Simulation summary

When EuMgSi (Pnma, #62) is calculated with r2SCAN+U, the mean Eu spin magnetic moment including the spin polarization it induces is 6.99 μ_B.